Simulation summary

BaCuSeF [P4/nmm] by HSE06 => magnetic moment per formula unit 0.00 μB
orthorhombic lanthanum scandium oxide by r2SCAN => magnetic moment 0.00 μB per formula unit